Simulation summary

We ran DFT (LDA) on Ge2Sb2Te3S2 in Cm and found that its volume of the unit cell is 488.2 Å³, its number of atoms in the cell is 18 and its volume per atom is 27.12 Å³.